Computed values

Sc6GaTe5 (C2/m) was studied in r2SCAN+rVV10, where its nearest neighbours (Sc–Ga) equals 2.67 Å and its nearest neighbours (Sc–Te) equals 2.92 Å.
Within DFT-r2SCAN, Ga2 Ni5 Pt2 (C2/m) is found to have a nearest neighbours (Ni–Ga) of 2.45 Å and a nearest neighbours (Ni–Pt) of 2.55 Å.
La3 N6 Ta2 (I4/mmm) was studied in DFT-r2SCAN, where its nearest neighbours (Ta–N) equals 1.95 Å and its nearest neighbours (La–N) equals 2.46 Å.
Within r2SCAN+rVV10, Ag1 Br4 K2 (P4/mmm) is found to have a nearest neighbours (Ag–Br) of 2.58 Å and a nearest neighbours (K–Br) of 3.35 Å.
Within DFT-r2SCAN, Mg4Ir2B3 (C2/m) is found to have a nearest neighbours (B–B) of 1.69 Å, a nearest neighbours (Ir–B) of 1.99 Å and a nearest neighbours (Mg–B) of 2.35 Å.
Within DFT-r2SCAN, Hf1 Ir2 Sc1 (P4/mmm) is found to have a nearest neighbours (Hf–Ir) of 2.80 Å and a nearest neighbours (Sc–Ir) of 2.83 Å.
Within r2SCAN+rVV10, RbScSnBr6 (P312) is found to have a nearest neighbours (Sc–Br) of 2.66 Å, a nearest neighbours (Sn–Br) of 2.95 Å and a nearest neighbours (Rb–Br) of 3.36 Å.
Co1 Pd6 V1 (P4/mmm) was studied in DFT-r2SCAN, where its nearest neighbours (Pd–Pd) equals 2.71 Å, its nearest neighbours (V–Pd) equals 2.71 Å and its nearest neighbours (Co–Pd) equals 2.73 Å.
Cu2 In1 Se4 Sn1 (I-42m) was studied in r2SCAN+rVV10, where its nearest neighbours (Cu–Se) equals 2.42 Å, its nearest neighbours (In–Se) equals 2.61 Å and its nearest neighbours (Sn–Se) equals 2.73 Å.
Within DFT-r2SCAN, La2Sc3In4 (P21/c) is found to have a nearest neighbours (In–In) of 2.93 Å, a nearest neighbours (Sc–In) of 2.99 Å and a nearest neighbours (La–In) of 3.27 Å.
Within DFT-r2SCAN, tetragonal BaWO4 is found to have a nearest neighbours (W–O) of 1.78 Å and a nearest neighbours (Ba–O) of 2.75 Å.
Within r2SCAN+rVV10, Al2 Br7 K1 (P21/c) is found to have a nearest neighbours (Al–Br) of 2.28 Å and a nearest neighbours (K–Br) of 3.29 Å.
Ba3 P4 Pd4 (Pmmm) was studied in DFT-r2SCAN, where its nearest neighbours (P–P) equals 2.31 Å, its nearest neighbours (Pd–P) equals 2.46 Å and its nearest neighbours (Ba–Pd) equals 3.28 Å.
Within DFT-r2SCAN, Bi3 In1 O16 Ta4 (P1) is found to have a nearest neighbours (Ta–O) of 1.88 Å, a nearest neighbours (In–O) of 2.12 Å and a nearest neighbours (Bi–O) of 2.19 Å.
V12CrAl3 (Pmmm) was studied in DFT-r2SCAN, where its nearest neighbours (V–V) equals 2.31 Å, its nearest neighbours (V–Cr) equals 2.60 Å and its nearest neighbours (V–Al) equals 2.66 Å.
La2FeGeO6 (P-1) was studied in r2SCAN+U, where its nearest neighbours (Ge–O) equals 1.89 Å, its nearest neighbours (Fe–O) equals 2.04 Å and its nearest neighbours (La–O) equals 2.40 Å.